With DFT-r2SCAN, we obtain for SmOsSi3 (I4mm) a density of states at the Fermi level with spin-orbit coupling of 0.37 per eV per atom.
Calculations on hexagonal yttrium orthophosphate (P6222, no. 180) (600 K) with DFT-r2SCAN yield an a-axis lattice thermal conductivity of a single 100 nm grain of 1.6 W/m-K, a b-axis κ_ph within one 100 nm crystallite of 1.6 W/m-K and a c-axis lattice thermal conductivity of a single 100 nm grain of 2.5 W/m-K.
With DFT-r2SCAN, we obtain for Sr2Pt2Al (Fdd2, no. 43) an elastic tensor component C11 of 104 GPa, an elastic tensor component C12 of 55.6 GPa, an elastic tensor component C13 of 44.2 GPa, an elastic tensor component C22 of 121 GPa, an elastic tensor component C23 of 46.9 GPa and an elastic tensor component C33 of 99.7 GPa.
With r2SCAN+rVV10, we obtain for Sr2CaUAs4 (P2/m) a D(E_F) of 0.24 per eV per atom.
When NbN (Fm-3m) is measured, a = 4.42 Å (rock salt). Calculations on niobium mononitride (Fm-3m, no. 225) with DFT-HSE06 yield a cell parameter a of 4.379 Å.
With DFT-r2SCAN, we obtain for NaGaSiO4 (P63, no. 173) a slope of E_g versus pressure of 59.5 meV/GPa, a calculated band gap volume deformation potential of -3.15 eV, a calculated a_V (lowest direct gap) of -3.15 eV and a bulk modulus −V(∂P/∂V) of 52.9 GPa.
With r2SCAN shifted to the HSE06 gap, we obtain for Rb2TiF8 (C2/m, no. 12) an optical absorption edge at 1 μm⁻¹ (direct transitions only) of 5.53 eV, a calculated optical absorption onset relative to E_g of 0.04 eV, an optical absorption edge at 10 μm⁻¹ (direct transitions only) of 5.70 eV, a direct absorption coefficient at 589 nm of 0.00 per μm and an ideal solar cell efficiency η (thickness L = 0.5 μm, direct absorption) of 0.0 %.
With r2SCAN with HSE06 band edges, we obtain for the point defect Se_{i} in copper germanium selenide (Cc, no. 9) (at the defect's most favorable μ limit) (remark: further charges may be stable) a formation energy (E_F = E_g/2) of 2.46 eV.
With DFT-r2SCAN, we obtain for Ba2Pd6SnSb (C2/m) an elastic tensor component C46 of -7.6 GPa.
Calculations on BiCdSe2Br (C2/m, no. 12) with r2SCAN shifted to the HSE06 gap with spin–orbit coupling yield a zero-frequency electronic refractive index of 3.10, a high-frequency dielectric constant ε_∞ of 9.64, a refractive index at 589 nm of 4.13, a zero-frequency electronic birefringence Δn(0) of 0.460, a birefringence at 589 nm of 1.324 and an optical absorption edge at 1 μm⁻¹ (direct transitions only) of 1.96 eV.
Calculations on AuAl2S3I (Cm, no. 8) with DFT (LDA) (remark: doubtful: it includes the strain energy of another functional's geometry) yield a formation energy of -0.83 eV/atom.
Calculations on GaAl7N8 (Cmmm, no. 65) ((001) plane strained biaxially by -2%) with DFT-r2SCAN yield a lowest zone-center optical phonon frequency (negative if imaginary) of 206.1 1/cm, a mean phonon thermal conductivity κ_ph at a temperature of 300 K of 47.87 W/m-K and an isotropic average of the lattice thermal conductivity tensor at 300 K in the absence of isotopic disorder of 48.20 W/m-K.
With DFT-r2SCAN, we obtain for the (116) surface of K2NiF4-type Rb2MgF4 (I4/mmm) (ending in RbF over half a plane of F and Mg, from the bulk band edges) a surface IP of 7.04 eV.
With DFT-r2SCAN, we obtain for ZnGa5O8 (F-43m, no. 216) an ε′(633 nm) of 0.24 and an imaginary permittivity ε″ at 633 nm of 0.86.
With r2SCAN+rVV10, we obtain for La8Sb4AsSe3 (R-3m, no. 166) a D(E_F) of 0.40 per eV per atom.
With r2SCAN+rVV10, we obtain for a (1 2 0) slab of NaSbBr4 (P2/c, no. 13) a surface energy σ of 0.24 J/m^2.